DFT results

[DFT (r2SCAN)] La₈LuSc₇SbAsSe₁₂S₈Br₂ (No. 1): unit cell volume (40 atoms) = 1020 Å³
[DFT (r2SCAN)] Li2ThAs2 (P-3m1): unit cell volume = 112.0 Å³, number of formula units Z = 1
[PET-OMAD-S+D3(BJ) (machine-learned potential)] cubic double perovskite Sr₂ZnMoO₆: unit cell volume (Z = 4) = 483.7 Å³
[MS-PBEl] VPdNi₂Ge₂ (No. 99): unit cell volume (Z = 1) = 79.10 Å³, volume per atom = 13.18 Å³
[DFT (r2SCAN)] KAu₂O₄ (No. 88): unit cell volume = 430.1 Å³, number of atoms in the cell = 28
[PBEsol+D3(BJ)] LaSi₄C₄ (No. 187): unit cell volume = 158.8 Å³, number of atoms in the cell = 9, volume per atom = 17.64 Å³
[rVV10] TiHfSSe3 (P3m1): unit cell volume = 140.8 Å³, number of formula units Z = 1
[DFT (PBEsol)] Co₄ZnGa₃ (No. 123): unit cell volume (Z = 1) = 91.19 Å³
[r²SCAN+rVV10] CaTe3O8 (C2/c): unit cell volume (Z = 4) = 632.6 Å³, volume per atom = 13.18 Å³
[DFT (r2SCAN)] ordered GaP₀.₅As₀.₅ (No. 29): unit cell volume = 317.6 Å³, number of atoms in the cell = 16
[DFT (r2SCAN)] Cd₂ZnSSe₂ (No. 156): unit cell volume (6 atoms) = 153.4 Å³
[DFT (r2SCAN)] Sc₂Ru₃Ga (No. 65): unit cell volume = 183.2 Å³, number of formula units Z = 2
[PET-OMAD-S (machine-learned potential)] ordered Sc₀.₈Al₀.₂N (No. 166): unit cell volume (hexagonal axes) = 316.8 Å³, number of atoms in the cell = 30
[DFT (r2SCAN)] Si (silicon): unit cell volume = 161.0 Å³, number of atoms in the cell = 8
[DFT (r2SCAN)] MnP-type NiSi (Pnma): unit cell volume (Z = 4) = 95.12 Å³
[DFT (r2SCAN)] HfTiC₂ (No. 123): unit cell volume = 45.60 Å³, number of formula units Z = 1, volume per atom = 11.40 Å³